Simulation summary

crystal & symmetry & method & absorption of a small sphere in water (400 to 700 nm) [μm²/μm³] & absorption of a small sphere in water (700 to 1350 nm) [μm²/μm³] \\
\hline
UCu2Si2 & I4/mmm & r2SCAN meta-GGA & 13 & 5.3 \\
Sr2Ni3Zn2 & C2/m & r2SCAN meta-GGA & 20 & 5.5 \\
Cr2CoIr & I4/mmm & r2SCAN meta-GGA & 8.9 & 3.9 \\
Ni9Zn2Ga & P4/mmm & r2SCAN meta-GGA & 18 & 3.4 \\
BiSc$_5$Sb$_4$ & #71 & r²SCAN+rVV10 & 12 & 4.3 \\
Pd$_9$HfLa$_2$ & #123 & r2SCAN meta-GGA & 8.5 & 3.4 \\
Ga$_3$CoTi$_2$ & #194 & r2SCAN meta-GGA & 13 & 4.7 \\
InAgZr$_4$ & #65 & r2SCAN meta-GGA & 16 & 5.4 \\
AlAu$_4$Cu$_2$Sb & #166 & r2SCAN meta-GGA & 17 & 2.9 \\
BaZr2As2O & P4/mmm & r2SCAN meta-GGA & 11 & 8.8 \\
MnGe2 & I4/mcm & r2SCAN meta-GGA & 9.4 & 4.6 \\
RuMo$_2$V$_3$ & #123 & r2SCAN meta-GGA & 8.7 & 3.5 \\
Zn$_5$Au & #8 & r2SCAN meta-GGA & 7.2 & 3.3 \\
lanthanum monoantimonide & #123 & r²SCAN+rVV10 & 11 & 3.4 \\
Sc3Ir2Pd & P4/mmm & r2SCAN meta-GGA & 23 & 4.8 \\
Zn$_2$La$_3$Ge$_4$ & #12 & r2SCAN meta-GGA & 12 & 4.4 \\